Simulation summary

According to r²SCAN, trigonal titanium niobium nitride TiNbN (P3m1) has a formation energy from the elements of -1.24 eV/atom. According to DD-RSH-CAM, CsRbLi4I6 (C2/m) has a calculated energy band gap of 5.92 eV. According to r²SCAN+U, triclinic NiNb2Te2O10 (P-1) has a total magnetic moment per atom of 0.00 μB per atom. At the r²SCAN+rVV10 with HSE06 band edges level, the point defect F_Se in tetragonal cadmium beryllium selenide Cd4BeSe5 (I-4) (8g (0.09, 0.82, 0.78), in the defect's most favourable growth limit) shows a formation energy (EF = Eg/2) of 1.60 eV. At the r²SCAN level, the (0001) surface of AlSiTe (R-3m) shows a surface energy per unit area of 0.03 J/m². According to r²SCAN with HSE06 band edges, the point defect Nd_Y in rhombohedral Y6SeO12 (R-3) (in equilibrium with the host's decomposition products) (remark: further charges may be stable) has a formation energy E_f of the defect with charge 0 for a Fermi level at the top of the valence band of 0.60 eV. At the r²SCAN level, NaBH4 (Pnma) shows a total magnetic moment per atom of 0.00 μB per atom. At the r²SCAN level, hexagonal intermetallic YScRh (P-62m) shows a B0 of 87 GPa. At the r²SCAN+U level, triclinic Li4V3(CO3)6 (P-1) shows a vanadium 3d density of states at the Fermi energy per eV per vanadium atom of 1.72, a carbon 2p density of states at the Fermi energy per eV per carbon atom of 0.031 and an oxygen 2p density of states at the Fermi energy per eV per oxygen atom of 0.032. At the AM05 level, TaRh2Al (P4/mmm) shows a density of states within about 0.2 eV of the Fermi energy of 0.504 states/eV per atom and a mean Fermi velocity ⟨vF⟩ of 5.899 10⁵ m/s. According to HSE06+SOC, the Al0.375Ga0.625As0.4375P0.5625–Al0.75Ga0.25As0.375P0.625 heterointerface, pseudomorphic on GaAs(001) has a conduction band discontinuity ΔEc (positive if higher in Al0.75Ga0.25As0.375P0.625) of -0.196 eV, a valence band discontinuity ΔEv (positive if higher in Al0.375Ga0.625As0.4375P0.5625) of 0.234 eV, a calculated band gap Eg of Al0.375Ga0.625As0.4375P0.5625 of 1.834 eV and a calculated band gap Eg of Al0.75Ga0.25As0.375P0.625 of 1.872 eV. According to r²SCAN, orthorhombic intermetallic Pd4AgHg3 (Cmmm) has a mass per unit volume of 13.78 g/cm³, an E_hull (compound itself excluded from the hull) of -6 meV/atom, an E_coh of 2.80 eV/atom and a density of states at the Fermi energy of 0.23 per eV per atom.